Simulation summary

Within rev-vdW-DF2, a K_Ba center in barium calcium nickel silicide (BaCaNi2Si2) (P4mm) (1 in 4) is found to have a density of states within about 0.4 eV of the Fermi level of 0.701 states/eV per atom. a (10-10)-oriented intermetallic Fe7Co2 surface (P-3m1) was studied in DFT (r2SCAN), where its surface energy equals 2.8 J/m². Within PET-OMAD-S+D3(BJ) (machine-learned potential), AlO (Imm2) (-3% biaxial strain in the (010) plane) is found to have an energy relative to the unstrained cell of 20.17 meV/atom and a mean in-plane stress, positive in tension of -7.674 GPa. Mg2Si2As3P (C2) (gap: HSE06, wavelength: 589, thickness: 500) was studied in r²SCAN with independent particles and HSE06's gap, where absorption reaches 1 per μm (remark: 0.83 eV above the gap), where its photon energy at which absorption reaches 1 per μm equals 2.66 eV. scandium tantalum carbide (ScTaC) (Pmmn) was studied in DFT (r2SCAN), where its bulk modulus equals 135 GPa. Within DFT (r2SCAN), intermetallic Pd8AgBi2 (Immm) is found to have a formation energy of -0.2 eV per atom. strontium nickel rhodium oxide (Sr4NiRh3O12) (Im-3m) was studied in r²SCAN+U, where its magnetisation equals 0.39 T and its spin polarisation at Fermi level equals -64 %. intermetallic LuTi2Ir2 (I4/mmm) was studied in DFT (PBEsol), where its density of states within about 0.4 eV of the Fermi level equals 0.844 states/eV per atom. Within rev-vdW-DF2, Ag3Ca3As2Sb (P31m) is found to have a computed widest gap near the Fermi level of 0.274 eV and a computed gap between filled and empty levels of 0.274 eV. CoZn3 (P63/mmc) was studied in r²SCAN with spin–orbit coupling, where its orbital moments (spins along c, Co) equals 0.076 μB and its orbital moments (spins along a, Co) equals 0.077 μB. Mg2Co3O8 (P63mc) was studied in r²SCAN+U, where its electron density of states mass equals 6.4 m_e, its effective density of conduction states at 300 K equals 4e+20 per cm³, its distance to the next conduction band of its spin equals 0.00 eV, its distance to the conduction bottom of the other spin equals 0.47 eV, its hole mass equals 8.6 m_e and its hole density of states mass equals 12 m_e. La5AsS4 (Immm) was studied in DFT (r2SCAN), where its shear modulus equals 43 GPa and its Young's modulus equals 110 GPa. Within r²SCAN+rVV10, amorphous Hf-Zr-Al-Si-O-N (cation ratio Hf:Zr:Al:Si = 68:17:10:5, N/(N+O) = 0.2) (remark: a learned potential made the glass; this method failed its lab check; its conductivities tend to be low) is found to have a Allen-Feldman thermal conductivity at 300 K of 0.814 W/(m K) and a thermal diffusivity at 300 K of 0.331 mm²/s. intermetallic LaIrPtSn2 (P4/nmm) was studied in DFT (r2SCAN), where its absorption of a small sphere in water (400 to 700 nm) equals 23 μm²/μm³ and its absorption of a small sphere in water (700 to 1350 nm) equals 7.1 μm²/μm³. Cr2S3Se (P3m1) was studied in rVV10, where its lowest optical phonon at the zone centre (negative if imaginary) equals 23.24 cm⁻¹. titanium platinum nitride (Ti3PtN) (Pmmm) was studied in hybrid DFT (HSE06), where its computed band gap equals 0.0 eV.